Simulation summary

r²SCAN run on FeCu3 (R-3m) finished: real part of the dielectric function at 633 nm = -9.1, imaginary relative permittivity (2nk) at 633 nm = 12
r²SCAN run on ScMg2 (C2/m) finished: scandium 3d occupation number per atom = 2.1, centre of gravity of the occupied Sc 3d states with respect to the Fermi energy = -0.94 eV
r2SCAN+rVV10 shifted to the HSE06 gap run on thallium cadmium chloride Tl6CdCl8 (Fm-3m) finished: direct-transition absorption onset at α = 10 × 10⁴ cm⁻¹ = 4.25 eV, absorption coefficient at 589 nm from direct transitions = 0.00 per μm, ideal solar cell efficiency η (thickness L = 0.5 μm, direct absorption) = 1.9 %
r2SCAN+U run on barium tin molybdenum oxide Ba3Sn2MoO9 (C2/m) finished: rms displacement of Ba along the a axis at 298 K = 0.074 Å, Ba rms displacement from equilibrium along b, ⟨u_b²⟩^(1/2), at 298 K = 0.074 Å, square root of the c-axis mean-square displacement (MSD) of Ba at 298 K = 0.074 Å, rms displacement of Sn along the a axis at 298 K = 0.050 Å, Sn rms displacement from equilibrium along b, ⟨u_b²⟩^(1/2), at 298 K = 0.050 Å, square root of the c-axis mean-square displacement (MSD) of Sn at 298 K = 0.050 Å
HSE run on Ca2AsBr (C2/c) finished: calculated energy gap = 2.09 eV
r2SCAN shifted to the HSE06 gap run on NaPrCr2O8 (I-4m2) (remark: 4f levels left out) finished: direct-transition absorption onset at α = 1 × 10⁴ cm⁻¹ = 3.78 eV, calculated absorption onset relative to the band gap = 0.16 eV, direct-transition absorption onset at α = 10 × 10⁴ cm⁻¹ = 4.23 eV, absorption coefficient at 589 nm from direct transitions = 0.00 per μm, ideal solar cell efficiency η (thickness L = 0.5 μm, direct absorption) = 0.3 %
r2SCAN+rVV10 run on I-43d Cu15Si4(110) deposited on R-3c PrAlO3(10-14) finished: shortest film–substrate distance = 1.91 Å, interfacial dipole energy = 0.566 eV
r2SCAN+rVV10 run on stannite Cu2ZnGeS4 finished: density = 4.46 g/cm³, energy relative to the most stable decomposition products = -2 meV atom⁻¹, cohesive energy Ec = 3.85 eV atom⁻¹ [experiment: density 4.354 g/cm³ (stannite, 300 K, X-ray)]
r²SCAN run on Fr2(NO2)(NO3) (Ima2) finished: hole mass parallel to the c-axis = 32 m0
HSE run on Pb3Au2Zn2P4 (P-3m1), +1.2% shear strain between [11-20] and [0001] finished: electronic density of states near the Fermi level (within about 0.4 eV) = 0.146 states/eV per atom
r2SCAN with hybrid band edges run on amorphous Y1O1.29N0.14 on 4H-SiC (remark: a learned potential made the glass; this method failed a lab check: barrier for electrons) finished: conduction band discontinuity (barrier for electrons) = -0.22 eV
r2SCAN0 run on NbPtGa intermetallic (F-43m), +2% [001] uniaxial strain finished: calculated energy gap = 1.76 eV